crystal; symmetry; system; theory; remark; result
CaTiNb2O8; I-4m2; -; DFT-HSE06; -; "calculated direct gap Eg,dir 3.370 eV; median energy of optical transitions 8.465 eV"
CdBeO2; I-42d; -; r2SCAN + SOC; -; "valence-band spin splitting 1 meV; SOC-induced conduction-band spin splitting 0.00 meV"
SmAgS2; P43212; -; DFT-HSE06; 4f levels left out; calculated VBM–CBM gap 2.76 eV
AlN (aluminum nitride); -; point defect Pt_i; r2SCAN with HSE06 band edges; further charges may be stable; "donor level (0/+1) above Ev 1.81 eV; donor level (0/+1) below Ec 3.79 eV; acceptor level (−1/0) above Ev 4.81 eV; acceptor level (−1/0) below Ec 0.79 eV; double acceptor level (−2/−1) above Ev 5.34 eV; double acceptor level (−2/−1) below Ec 0.26 eV"